{"formula": "benitoite-type BaSi4O9", "xc": "r²SCAN", "calculated Eg (direct) [eV]": 5.25}
{"formula": "Li3PTeSe3", "sg": "Cm, #8", "xc": "optB88-vdW", "volume [Å³ per atom]": 25.0}
{"formula": "(01-11)-oriented langasite-type La3Zn3Ge2SbO14 surface", "case": "O-terminated, with Zn beneath, from the bulk band edges", "xc": "r²SCAN", "valence band maximum below the vacuum level [eV]": 7.01}
{"formula": "AgBiO(SeO4)", "sg": "C2/c, #15", "xc": "r2SCAN shifted to the HSE06 gap with spin–orbit coupling", "calculated onset energy in excess of the band gap Eg [eV]": 0.15, "direct-transition absorption onset at α = 10 × 10⁴ cm⁻¹ [eV]": 2.05, "ideal solar conversion efficiency of a 0.5 micron thick PV cell without phonon-assisted absorption [%]": 26.0}